Calculated properties

## CoTc2O8 (space group No. 15)
HSE06 results
calculated minimum vertical gap between the valence and conduction bands: 2.96 eV

## RbBiCl2F2 (space group No. 11)
HSE06 results
calculated minimum vertical gap between the valence and conduction bands: 5.21 eV

## Fr3AuSn4 (space group No. 44)
HSE06 results
calculated minimum vertical gap between the valence and conduction bands: 1.27 eV

## RbCuBr3Cl (space group No. 5)
HSE06 results
calculated minimum vertical gap between the valence and conduction bands: 1.45 eV